Simulation summary

PBEsol gives Al2BSb3 [P3m1] an elastic Debye temperature θD of 301.4 K.
r2SCAN+rVV10 gives ordered Na2W0.5Mo1.5O7 [P1] a volume per atom of 12.3 Å^3/atom.
r2SCAN+rVV10 predicts that TaBS [R3m] has a total magnetic moment per atom of 0.00 μB per atom.
PBE+D3(BJ) predicts that Ga4TeSe2S [P3m1] (+3% biaxial strain in the (0001) plane, other dimensions held) has a strain energy of 14.11 meV/atom and a mean biaxial stress (tension positive) of 2.939 GPa.
r²SCAN gives LiMgMn2S4 [P1] a ρ of 2.67 g cm⁻³, a formation energy with respect to competing phases of 92 meV/atom and a cohesive energy of 3.88 eV atom⁻¹.
r2SCAN+rVV10 gives Na2TeI6 [C2/m] a ρ of 4.46 g cm⁻³ and a cohesive energy of 2.23 eV atom⁻¹.
r2SCAN+rVV10 predicts that TlMn2CrO6 [Cm] has a volume per atom of 13.9 Å^3/atom.
r²SCAN predicts that LiGa2 [Imma] has a density of states at the Fermi level of 0.21 per eV per atom.
r2SCAN+U gives Ba3NiTa2O9 [P-3m1] a ρ of 7.95 g cm⁻³ and a formation energy with respect to competing phases of -55 meV/atom. In experiments on Ba3NiTa2O9 (P-3m1), the density is 8.017 g/cm³ (1:2 ordered hexagonal perovskite, theoretical density from lattice parameters).
PET-OMAD-S (machine-learned potential) predicts that inverse perovskite Ca3NTl has a ΔHf of -0.73 eV atom⁻¹.
r²SCAN gives spinel Y2CdS4 [Fd-3m] an electron density-of-states effective mass of 0.27 m₀, a smallest principal value of the conduction-band effective mass tensor of 0.28 m₀, a heaviest principal electron mass of 0.28 m₀, an energy of the next band above the CBM at the same k-point, relative to the CBM of 1.16 eV, a DOS effective mass md* for holes of 2.77 m₀ and a smallest principal effective mass of holes of 1.09 m₀.
DD-r2SCANH with spin-orbit coupling gives CaHgOBr2 [P21/m] a lowest direct band-to-band transition energy minus band gap in DD-r2SCANH of 0.00 eV.
PBEsol predicts that fluorite CeO2 (+1% biaxial strain in the (001) plane) has a lowest optical phonon frequency at Γ (imaginary shown as negative) of 268.0 cm-1.
PBEsol gives rock-salt TiC [Fm-3m] a νH of 0.215, a longitudinal wave velocity of the polycrystalline aggregate of 10.18 km s⁻¹, a transverse sound velocity vt of the polycrystalline aggregate of 6.133 km s⁻¹, an elastic Debye temperature θD of 940.7 K and an average Fermi velocity of 5.643 10⁵ m/s. In experiments on it, the Poisson's ratio is 0.19 (face centered cubic), the longitudinal speed of sound is 10.09 km/s (ceramic, 96% dense, pulse-echo ultrasonic), the transverse speed of sound is 6.1 km/s (ceramic, 96% dense, pulse-echo ultrasonic) and the Debye temperature is 860 K (calorimetric).
r²SCAN gives face-centered cubic Sn (no spin) a ΔHf of 0.25 eV atom⁻¹. Measurements on Sn (grey, Fd-3m) find a formation enthalpy of -2 kJ/mol, or -0.021 eV/atom (298 K).
HSE06 gives NaNdTe2 [I41/amd] (remark: 4f levels left out) a calculated band gap of 1.58 eV.
revPBE gives ZnTe [F-43m] (+1.6% biaxial strain in the (001) plane, other dimensions held) a calculated band gap of 0.86 eV. In experiments on unstrained ZnTe (zinc blende, F-43m), the band gap is 2.25 eV.
r²SCAN predicts that Ni3Mn4ThO12 [Im-3] has a site magnetic moment (max.) of 2.97 μB, a Js of 0.47 T, an unsigned degree of spin polarisation at EF of 100 % and an energy by which FM order is favored over the best competing order of -46 meV per magnetic atom.
PBE+D3(BJ) predicts that TiSnS4 [P3m1] (remark: doubtful) has a static k value of 106.8.
r²SCAN predicts that LaAcN3 [I213] has a ΔHf of -1.01 eV atom⁻¹.
r²SCAN gives ScZr2CS2 [R-3m] a ρ of 5.17 g cm⁻³, a formation energy with respect to competing phases of 45 meV/atom, a cohesive energy of 6.52 eV atom⁻¹ and a density of states at the Fermi level of 0.67 per eV per atom.
r²SCAN predicts that Al2O3: α-Al2O3 with 1 O and 1 H added, in charge state −1, structure 9e628a has an energy relative to the initial configuration of -0.23 eV.
r²SCAN predicts that Zn(BH4)2 [I4122] has a volume per atom of 13.1 Å^3/atom.
VASP (PBEsol) predicts that BP grown in a hydrogen ambient (10^−1 bar, 1100 °C, anion share 0.5) with Be at a doping level of 10^19 cm⁻³ and given a post-growth anneal at 600 °C has a log10 hole carrier concentration (cm-3) of 18.87 and a supersaturation of the dopant of -0.233 eV.